Computed values

crystal & symmetry & system & theory & result \\
\hline
Ce2NCl3 & Ibam & - & r2SCAN+U & B/G 4.22; vl 3.72 km/s; vt 1.58 km/s; average sound velocity 1.78 km/s; ΘD 184 K; lower limit of lattice thermal conductivity 0.46 W/m-K \\
La3CoAlS7 & P63 & - & r²SCAN & heat capacity per unit mass at 300 K 0.380 J/g·K \\
VNiZn & I4mm & - & r²SCAN & Im ε_inter at ħω = 0.5 eV 69; Im ε_inter at ħω = 0.75 eV 45; Im ε_inter at ħω = 1 eV 32; Im ε_inter at ħω = 1.25 eV 29; Im ε_inter at ħω = 1.5 eV 24; Im ε_inter at ħω = 2 eV 22 \\
Ca3N2 & R-3c & (01-12) surface, ending in Ca over N, from the bulk band edges & HSE & surface electron affinity χ 1.69 eV \\